First-principles data

Q: What does r²SCAN+rVV10 give for Y4As3Te (Pmmm)?
A: The number of electrons in occupied 4d states per Y atom is 2.0, the number of electrons in occupied 4s states per As atom is 1.5, the barycentre of the filled part of the As 4s band referenced to the Fermi energy is -11.07 eV, the number of electrons in occupied 4p states per As atom is 4.0, the barycentre of the filled part of the As 4p band referenced to the Fermi energy is -2.99 eV and the number of electrons in occupied 5s states per Te atom is 1.6.